| crystal | space group | functional | remark | result |
|---|---|---|---|---|
| PdBr2 | Pa-3 | LDA | - | volume of the conventional unit cell (12 atoms) 253.1 Å³; volume per atom 21.09 Å³ |
| PdPbF6 | R-3 | HSE12s+SOC | doubtful: it relaxed to a cell whose proportions differ from the given one's by over 8% | unit cell volume (hexagonal axes) 460.1 Å³; number of atoms in the cell 24 |
| MgCdZn2Te3Se | Cm | PBEsol | - | unit cell volume 465.6 Å³; number of atoms in the cell 16 |
| Mg4TiN4 | P-1 | HSE06 | - | unit cell volume (18 atoms) 212.6 Å³ |
| Ta3NbS6 | P6_322 | r²SCAN | - | unit-cell volume 368.0 Å³; number of formula units Z 2; volume per atom 18.40 Å³ |
| Ti2FePd9 | P4/mmm | r²SCAN | - | unit-cell volume 175.8 Å³; number of atoms in the cell 12; volume per atom 14.65 Å³ |
| Co2AsTe2 | P6_3/mmc | PBEsol | - | volume of the conventional unit cell 182.5 Å³; number of formula units Z 2 |
| PbAl2C2 | P-3m1 | SevenNet-l3i5 (machine-learned potential) | - | conventional cell volume (Z = 1) 73.94 Å³ |
| Ag2Bi2SeTe3 | C2/m | HSE06 | - | unit cell volume 461.2 Å³; number of formula units Z 2 |
| CaPtIn6 | P4/mmm | r²SCAN | - | conventional cell volume 203.2 Å³; number of atoms in the cell 8 |
| Li4Cr3Sn2V3O16 | P1 | r²SCAN+U | - | conventional cell volume 286.7 Å³; number of atoms in the cell 28 |
| BeMg3TeS3 | Amm2 | HSE06 | - | unit cell volume 362.8 Å³; number of formula units Z 2 |
| La4O4Te3I4 | P2 | r²SCAN+rVV10 | - | cell volume V (15 atoms) 464.5 Å³ |
| KFeO3 | R-3 | PBEsol | - | unit cell volume (hexagonal axes) 388.8 Å³; number of atoms in the cell 30; volume per atom 12.96 Å³ |
| CSi2 | I41/amd | PBEsol | - | cell volume 154.9 Å³; number of atoms in the cell 12; volume per atom 12.90 Å³ |
| Y2Fe2Al2C | C2/m | r²SCAN | - | volume of the conventional unit cell 242.5 Å³; number of formula units Z 2 |
| cubic perovskite BiAlO3 | Pm-3m | PBE | - | unit cell volume (5 atoms) 54.33 Å³; volume per atom 10.87 Å³ |
| Cd6Te5S | P-42_1m | r²SCAN+rVV10 | - | cell volume V (24 atoms) 787.2 Å³; volume per atom 32.80 Å³ |
| BaSrO2 | P4/mmm | WC | - | conventional cell volume (4 atoms) 76.21 Å³ |
| Rb2Li2HgCdS4 | P-4m2 | r²SCAN | - | cell volume 244.4 Å³; number of atoms in the cell 10 |
| Rb4TeHI | I4mm | PBEsol+D3(BJ) | - | volume of the unit cell (Z = 2) 511.5 Å³ |
| NbCu2 | P6/mmm | PBEsol | - | unit-cell volume (Z = 1) 39.92 Å³ |
| LaSc4Ni5 | P4/mmm | PBEsol | - | unit cell volume (Z = 1) 162.2 Å³ |
| Sc7TaW12O48 | P1 | r²SCAN | - | unit cell volume 1251 Å³; number of formula units Z 1; volume per atom 18.40 Å³ |
| ZnTeO4 | Pnc2 | r²SCAN | - | unit cell volume 132.5 Å³; number of atoms in the cell 12 |
| chalcopyrite BeSiAs2 | - | r²SCAN | - | unit cell volume (Z = 4) 303.5 Å³ |
| Zr2FePt3 | R-3m | optB86b-vdW | doubtful | unit-cell volume (hexagonal axes, Z = 3) 296.2 Å³ |
| Ba7PSe5 | Cmcm | r²SCAN+rVV10 | - | conventional cell volume 1915 Å³; number of formula units Z 4 |
| Y2NbRu2 | C2/c | r²SCAN | - | unit cell volume 427.0 Å³; number of atoms in the cell 20 |
| Y4Si3S12 | P2_1/c | r²SCAN | - | unit cell volume (76 atoms) 1756 Å³ |
| RbBaSb | P6_3/mmc | HSE06 | - | cell volume V 250.8 Å³; number of atoms in the cell 6 |
| LaPd2Sb | R-3m | BEEF-vdW | - | conventional cell volume (hexagonal axes) 274.7 Å³; number of atoms in the cell 12 |